{"compound": "Bi3 Cs1 Se5", "space_group": "Pnma", "method": "HSE06, corrected for spin-orbit coupling", "ΔH_f [eV per atom]": -0.52}
{"compound": "Al16 Pt7 Zr6 (100)", "space_group": "Fm-3m", "system": "terminated by 4 Al over Zr", "method": "r2SCAN", "work function φ [eV]": 4.34}
{"compound": "As5 La9 O5", "space_group": "P4/n", "method": "r2SCAN+rVV10", "modulus of rigidity [GPa]": 31, "Young's modulus E [GPa]": 82}
{"compound": "Sr2Pt2Sb", "space_group": "Immm", "method": "r2SCAN+rVV10", "main component V_zz of the EFG tensor at Sr [×10²¹ V/m²]": -5.24, "EFG asymmetry (Sr)": 0.89, "Sr NQCC (absolute value) [MHz]": 38.7, "highest zero-field quadrupole resonance frequency of the Sr nuclei [MHz]": 6.01, "main component V_zz of the EFG tensor at Sb [×10²¹ V/m²]": -20.4, "EFG asymmetry (Sb)": 0.17}
{"compound": "Al1 Hf1 Ir2", "space_group": "P4/mmm", "method": "r2SCAN", "iridium 5d occupation number per atom": 8.0, "iridium 5d band centre (filled states only, Fermi level at zero) [eV]": -3.30, "hafnium 5d occupation number per atom": 2.9, "hafnium 5d band centre (filled states only, Fermi level at zero) [eV]": -3.26, "aluminum 3p occupation number per atom": 2.2, "aluminum 3p band centre (filled states only, Fermi level at zero) [eV]": -4.68}
{"compound": "Ca4 Fe9 O17", "space_group": "P1", "method": "r2SCAN+U", "m*_DOS (electrons) [m_e]": 5.7, "conduction band effective density of states N_c at room temperature [cm^-3]": 3.5e+20, "separation between the lowest conduction band and the next one of the same spin [eV]": 0.06, "effective mass (holes) [m_e]": 3.1, "density-of-states mass m_d* for holes [m_e]": 5.8, "valence band effective density of states N_v at room temperature [cm^-3]": 3.5e+20}
{"compound": "Ag3 Ni2 Pd5", "space_group": "Pm", "method": "HSE06", "computed bandgap [eV]": 0.00}
{"compound": "Ba2Cu6As3", "space_group": "P-62m", "method": "r2SCAN", "density of states at the Fermi energy [per eV per atom]": 0.16}